First-principles data

According to HSE06+SOC, hexagonal AgCaP (space group P-62m) has a undoped Seebeck coefficient (a, 300 K) of -242 μV/K, a undoped Seebeck coefficient (a, 600 K) of -154 μV/K, a undoped Seebeck coefficient (a, 900 K) of -123 μV/K, a undoped Seebeck coefficient (c, 300 K) of 41 μV/K, a undoped Seebeck coefficient (c, 600 K) of 49 μV/K and a undoped Seebeck coefficient (c, 900 K) of 58 μV/K.

At the r²SCAN+SOC level, La2ZrS5 (space group Pnma) shows a undoped Seebeck coefficient (b, 900 K) of 44 μV/K and a undoped Seebeck coefficient (c, 900 K) of 145 μV/K.

At the r²SCAN+SOC level, In4GeS3 (space group I4/mmm) (remark: The undoped crystal's own electrons and holes change the coefficient by 10 μV/K or more up to 10²¹ per cm³ at 300 K, up to 10²¹ at 600 K and up to 10²¹ at 900 K, and the second set's often at heavier doping and lower temperature too. Those values, of which some even have their sign reversed, hang on the overlap, and on giving electrons and holes the same relaxation time. r2SCAN can close a real gap. HSE06 gives these bands no gap) shows a undoped Seebeck coefficient (300 K) of -3 μV/K, a undoped Seebeck coefficient (600 K) of -5 μV/K and a undoped Seebeck coefficient (900 K) of -8 μV/K.

At the HSE06+SOC level, hexagonal ZnYGe (space group P63/mmc) shows a undoped Seebeck coefficient (600 K) of -13 μV/K and a undoped Seebeck coefficient (900 K) of -18 μV/K.

According to r²SCAN+SOC, tetragonal ZnLaSbO (space group P4/nmm) (remark: The undoped crystal's own electrons and holes change the coefficient by 10 μV/K or more up to 10¹⁹ per cm³ at 300 K, up to 10²⁰ at 600 K and up to 10²⁰ at 900 K, and the second set's often at heavier doping and lower temperature too. Those values, of which some even have their sign reversed, hang on the gap, and on giving electrons and holes the same relaxation time. r2SCAN can close a real gap. HSE06 gives these bands a gap of 0.36 eV) has a undoped Seebeck coefficient (a, 300 K) of -55 μV/K, a undoped Seebeck coefficient (a, 600 K) of -50 μV/K, a undoped Seebeck coefficient (a, 900 K) of -36 μV/K, a undoped Seebeck coefficient (c, 300 K) of 34 μV/K, a undoped Seebeck coefficient (c, 600 K) of 69 μV/K and a undoped Seebeck coefficient (c, 900 K) of 96 μV/K.

At the r²SCAN+SOC level, orthorhombic copper thiophosphate (space group Pmn21) (remark: The undoped crystal's own electrons and holes change the coefficient by 10 μV/K or more up to 10¹⁸ per cm³ at 900 K, and the second set's often at heavier doping and lower temperature too. Those values hang on the gap, and on giving electrons and holes the same relaxation time. r2SCAN usually makes a gap too narrow. HSE06 gives these bands a gap of 2.24 eV) shows a undoped Seebeck coefficient (a, 900 K) of -443 μV/K, a undoped Seebeck coefficient (b, 900 K) of 493 μV/K and a undoped Seebeck coefficient (c, 900 K) of 35 μV/K.

According to HSE06+SOC, CrB-type vanadium monoboride has a undoped Seebeck coefficient (a, 300 K) of -15 μV/K, a undoped Seebeck coefficient (a, 600 K) of -25 μV/K, a undoped Seebeck coefficient (a, 900 K) of -32 μV/K, a undoped Seebeck coefficient (b, 300 K) of -23 μV/K, a undoped Seebeck coefficient (b, 600 K) of -41 μV/K and a undoped Seebeck coefficient (b, 900 K) of -52 μV/K.

At the r²SCAN+SOC level, monoclinic GeSiSe3 (space group C2/m) (remark: The undoped crystal's own electrons and holes change the coefficient by 10 μV/K or more up to 10¹⁸ per cm³ at 900 K, and the second set's often at heavier doping and lower temperature too. Those values hang on the gap, and on giving electrons and holes the same relaxation time. r2SCAN usually makes a gap too narrow. HSE06 gives these bands a gap of 1.55 eV) shows a undoped Seebeck coefficient (best conducting, 600 K) of -278 μV/K, a undoped Seebeck coefficient (best conducting, 900 K) of -200 μV/K, a undoped Seebeck coefficient (second, 600 K) of -860 μV/K, a undoped Seebeck coefficient (second, 900 K) of -630 μV/K, a undoped Seebeck coefficient (third, 600 K) of -768 μV/K and a undoped Seebeck coefficient (third, 900 K) of -624 μV/K.

At the r²SCAN+SOC level, SbS2 (space group C2/m) shows a undoped Seebeck coefficient (900 K) of 41 μV/K.

At the r²SCAN+SOC level, tetragonal Zn2BaP2 (space group I4/mmm) (remark: The undoped crystal's own electrons and holes change the coefficient by 10 μV/K or more up to 10¹⁸ per cm³ at 300 K, up to 10¹⁹ at 600 K and up to 10²⁰ at 900 K, and the second set's often at heavier doping and lower temperature too. Those values, of which some even have their sign reversed, hang on the gap, and on giving electrons and holes the same relaxation time. r2SCAN usually makes a gap too narrow. HSE06 gives these bands a gap of 0.53 eV) shows a undoped Seebeck coefficient (300 K) of -59 μV/K, a undoped Seebeck coefficient (600 K) of -58 μV/K and a undoped Seebeck coefficient (900 K) of -50 μV/K.

According to r²SCAN+SOC, hexagonal lanthanum fluoride selenide (space group P-6m2) has a undoped Seebeck coefficient (a, 900 K) of -382 μV/K and a undoped Seebeck coefficient (c, 900 K) of -462 μV/K.

At the r²SCAN+SOC level, monoclinic NbCuO3 (space group C2/m) (remark: The undoped crystal's own electrons and holes change the coefficient by 10 μV/K or more up to 10¹⁹ per cm³ at 900 K, and the second set's often at heavier doping and lower temperature too. Those values, of which some even have their sign reversed, hang on the gap, and on giving electrons and holes the same relaxation time. r2SCAN usually makes a gap too narrow. HSE06 gives these bands a gap of 2.19 eV; The holes are so heavy that they may hop rather than move in bands, which the calculation assumes) shows a undoped Seebeck coefficient (best conducting, 600 K) of -961 μV/K, a undoped Seebeck coefficient (best conducting, 900 K) of -644 μV/K, a undoped Seebeck coefficient (second, 600 K) of -231 μV/K, a undoped Seebeck coefficient (second, 900 K) of 188 μV/K, a undoped Seebeck coefficient (third, 600 K) of 618 μV/K and a undoped Seebeck coefficient (third, 900 K) of 114 μV/K.